DFT results

| Compound | Space group | Method | Result |
|---|---|---|---|
| MgInVS4 | Imma, #74 | r²SCAN | electric field gradient (EFG) Vzz at magnesium nuclei -0.31 ×10²¹ V/m²; asymmetry parameter of the electric field gradient at Mg 0.56; unsigned quadrupole coupling constant (QCC) of Mg 1.48 MHz; position of the highest-frequency peak in the magnesium NQR spectrum 0.420 MHz; electric field gradient (EFG) Vzz at indium nuclei 7.17 ×10²¹ V/m²; asymmetry parameter of the electric field gradient at In 0.14 |
| TiNb14Sn | P4/mmm, #123 | r²SCAN | electric field gradient (EFG) Vzz at titanium nuclei -1.38 ×10²¹ V/m²; asymmetry parameter of the electric field gradient at Ti 0.00; unsigned quadrupole coupling constant (QCC) of Ti 8.26 MHz; position of the highest-frequency peak in the titanium NQR spectrum 1.77 MHz; electric field gradient (EFG) Vzz at tin nuclei -0.93 ×10²¹ V/m²; asymmetry parameter of the electric field gradient at Sn 0.00 |
| Y12Co6In | Im-3, #204 | r²SCAN | electric field gradient (EFG) Vzz at indium nuclei 0.00 ×10²¹ V/m² |
| Ba3PdP4 | Immm, #71 | r²SCAN+rVV10 | electric field gradient (EFG) Vzz at phosphorus nuclei 8.60 ×10²¹ V/m²; asymmetry parameter of the electric field gradient at P 0.67 |
| Rb3PbPu3Se8 | R-3m | r²SCAN+rVV10 | electric field gradient (EFG) Vzz at rubidium nuclei -3.96 ×10²¹ V/m²; asymmetry parameter of the electric field gradient at Rb 0.93; unsigned quadrupole coupling constant (QCC) of Rb 12.8 MHz; position of the highest-frequency peak in the rubidium NQR spectrum 7.26 MHz; electric field gradient (EFG) Vzz at lead nuclei -1.71 ×10²¹ V/m²; asymmetry parameter of the electric field gradient at Pb 0.36 |
| Na2Cu2NpTe4 | P-1, #2 | r²SCAN+rVV10 | electric field gradient (EFG) Vzz at sodium nuclei 0.41 ×10²¹ V/m²; asymmetry parameter of the electric field gradient at Na 0.74; unsigned quadrupole coupling constant (QCC) of Na 1.04 MHz; position of the highest-frequency peak in the sodium NQR spectrum 0.566 MHz; electric field gradient (EFG) Vzz at copper nuclei -1.65 ×10²¹ V/m²; asymmetry parameter of the electric field gradient at Cu 0.73 |
| Sc3In2Se6 | C2/m, #12 | r²SCAN+rVV10 | electric field gradient (EFG) Vzz at indium nuclei -2.16 ×10²¹ V/m²; asymmetry parameter of the electric field gradient at In 0.08; unsigned quadrupole coupling constant (QCC) of In 40.3 MHz; position of the highest-frequency peak in the indium NQR spectrum 6.72 MHz |
| VPO4 | Pnma, #62 | r²SCAN+U | electric field gradient (EFG) Vzz at vanadium nuclei 5.71 ×10²¹ V/m²; asymmetry parameter of the electric field gradient at V 0.85; unsigned quadrupole coupling constant (QCC) of V 7.18 MHz; position of the highest-frequency peak in the vanadium NQR spectrum 1.42 MHz; electric field gradient (EFG) Vzz at phosphorus nuclei 2.11 ×10²¹ V/m²; asymmetry parameter of the electric field gradient at P 0.79 |
| BaAg2RuBr8 | P-1, #2 | r²SCAN+rVV10 | electric field gradient (EFG) Vzz at silver nuclei 3.55 ×10²¹ V/m²; asymmetry parameter of the electric field gradient at Ag 0.21; electric field gradient (EFG) Vzz at barium nuclei 8.61 ×10²¹ V/m²; asymmetry parameter of the electric field gradient at Ba 0.36; unsigned quadrupole coupling constant (QCC) of Ba 49.1 MHz; position of the highest-frequency peak in the barium NQR spectrum 25.1 MHz |
| BiGaIr2S6 | P21/m | r²SCAN | electric field gradient (EFG) Vzz at bismuth nuclei -47.2 ×10²¹ V/m²; asymmetry parameter of the electric field gradient at Bi 0.90; unsigned quadrupole coupling constant (QCC) of Bi 482 MHz; position of the highest-frequency peak in the bismuth NQR spectrum 74.8 MHz; electric field gradient (EFG) Vzz at gallium nuclei -6.04 ×10²¹ V/m²; asymmetry parameter of the electric field gradient at Ga 0.97 |
| RbTlCuBr6 | P1, #1 | r²SCAN+U+rVV10 | electric field gradient (EFG) Vzz at rubidium nuclei -1.64 ×10²¹ V/m²; asymmetry parameter of the electric field gradient at Rb 0.74; unsigned quadrupole coupling constant (QCC) of Rb 5.29 MHz; position of the highest-frequency peak in the rubidium NQR spectrum 2.88 MHz; electric field gradient (EFG) Vzz at thallium nuclei 13.8 ×10²¹ V/m²; asymmetry parameter of the electric field gradient at Tl 0.83 |
| CaNbAl11 | C2/m | r²SCAN | electric field gradient (EFG) Vzz at calcium nuclei -3.00 ×10²¹ V/m²; asymmetry parameter of the electric field gradient at Ca 0.13; unsigned quadrupole coupling constant (QCC) of Ca 2.96 MHz; position of the highest-frequency peak in the calcium NQR spectrum 0.633 MHz; electric field gradient (EFG) Vzz at niobium nuclei 3.50 ×10²¹ V/m²; asymmetry parameter of the electric field gradient at Nb 0.29 |
| ThCu4Al8 | I4/mmm, #139 | r²SCAN | electric field gradient (EFG) Vzz at thorium nuclei 5.14 ×10²¹ V/m²; asymmetry parameter of the electric field gradient at Th 0.00; unsigned quadrupole coupling constant (QCC) of Th 387 MHz; position of the highest-frequency peak in the thorium NQR spectrum 116 MHz; electric field gradient (EFG) Vzz at copper nuclei -2.08 ×10²¹ V/m²; asymmetry parameter of the electric field gradient at Cu 0.76 |
| CoGa2Br6Cl2 | C2/m | r²SCAN+U+rVV10 | electric field gradient (EFG) Vzz at cobalt nuclei -8.79 ×10²¹ V/m²; asymmetry parameter of the electric field gradient at Co 0.79; unsigned quadrupole coupling constant (QCC) of Co 89.3 MHz; position of the highest-frequency peak in the cobalt NQR spectrum 17.9 MHz; electric field gradient (EFG) Vzz at gallium nuclei -4.40 ×10²¹ V/m²; asymmetry parameter of the electric field gradient at Ga 0.27 |
| MgNiCu4Zn2 | P4/mmm, #123 | r²SCAN | electric field gradient (EFG) Vzz at magnesium nuclei 0.21 ×10²¹ V/m²; asymmetry parameter of the electric field gradient at Mg 0.00; unsigned quadrupole coupling constant (QCC) of Mg 1.01 MHz; position of the highest-frequency peak in the magnesium NQR spectrum 0.302 MHz; electric field gradient (EFG) Vzz at nickel nuclei -1.60 ×10²¹ V/m²; asymmetry parameter of the electric field gradient at Ni 0.00 |
| Cs2Cu3PuCl12 | C2/m | r²SCAN+U+rVV10 | electric field gradient (EFG) Vzz at cesium nuclei -0.178 ×10²¹ V/m²; asymmetry parameter of the electric field gradient at Cs 0.52; unsigned quadrupole coupling constant (QCC) of Cs 0.015 MHz; position of the highest-frequency peak in the cesium NQR spectrum 0.003 MHz |
| Ba2AgAu3Ga4 | P-4m2 | r²SCAN | electric field gradient (EFG) Vzz at barium nuclei 2.06 ×10²¹ V/m²; asymmetry parameter of the electric field gradient at Ba 0.52; unsigned quadrupole coupling constant (QCC) of Ba 11.8 MHz; position of the highest-frequency peak in the barium NQR spectrum 6.14 MHz; electric field gradient (EFG) Vzz at silver nuclei 7.05 ×10²¹ V/m²; asymmetry parameter of the electric field gradient at Ag 0.00 |
| MgPd5 | Cmmm, #65 | r²SCAN | electric field gradient (EFG) Vzz at magnesium nuclei 0.18 ×10²¹ V/m²; asymmetry parameter of the electric field gradient at Mg 0.06; unsigned quadrupole coupling constant (QCC) of Mg 0.854 MHz; position of the highest-frequency peak in the magnesium NQR spectrum 0.256 MHz |
| Ca3AlAs3 | Cmce, #64 | r²SCAN+rVV10 | electric field gradient (EFG) Vzz at aluminum nuclei -0.87 ×10²¹ V/m²; asymmetry parameter of the electric field gradient at Al 0.47; unsigned quadrupole coupling constant (QCC) of Al 3.10 MHz; position of the highest-frequency peak in the aluminum NQR spectrum 0.893 MHz |
| Mg2PtCu | I-4m2, #119 | r²SCAN | electric field gradient (EFG) Vzz at copper nuclei -2.47 ×10²¹ V/m²; asymmetry parameter of the electric field gradient at Cu 0.00; unsigned quadrupole coupling constant (QCC) of Cu 13.1 MHz; position of the highest-frequency peak in the copper NQR spectrum 6.56 MHz |
| Ag7In2Sn2 | C2/m, #12 | r²SCAN | electric field gradient (EFG) Vzz at indium nuclei -7.41 ×10²¹ V/m²; asymmetry parameter of the electric field gradient at In 0.78; unsigned quadrupole coupling constant (QCC) of In 138 MHz; position of the highest-frequency peak in the indium NQR spectrum 21.9 MHz; electric field gradient (EFG) Vzz at tin nuclei -7.35 ×10²¹ V/m²; asymmetry parameter of the electric field gradient at Sn 0.47 |
| TaNi14Zn | P4/mmm, #123 | r²SCAN | electric field gradient (EFG) Vzz at tantalum nuclei -7.06 ×10²¹ V/m²; asymmetry parameter of the electric field gradient at Ta 0.00; unsigned quadrupole coupling constant (QCC) of Ta 541 MHz; position of the highest-frequency peak in the tantalum NQR spectrum 116 MHz; electric field gradient (EFG) Vzz at zinc nuclei 0.03 ×10²¹ V/m² |
| MgZrMn2Ge2 | P4mm, #99 | r²SCAN | electric field gradient (EFG) Vzz at magnesium nuclei -1.07 ×10²¹ V/m²; asymmetry parameter of the electric field gradient at Mg 0.00; unsigned quadrupole coupling constant (QCC) of Mg 5.16 MHz; position of the highest-frequency peak in the magnesium NQR spectrum 1.55 MHz; electric field gradient (EFG) Vzz at zirconium nuclei -4.95 ×10²¹ V/m²; asymmetry parameter of the electric field gradient at Zr 0.00 |
| Sc4Pt3Cu | Pm, #6 | r²SCAN | electric field gradient (EFG) Vzz at copper nuclei -4.96 ×10²¹ V/m²; asymmetry parameter of the electric field gradient at Cu 0.39; unsigned quadrupole coupling constant (QCC) of Cu 26.4 MHz; position of the highest-frequency peak in the copper NQR spectrum 13.5 MHz |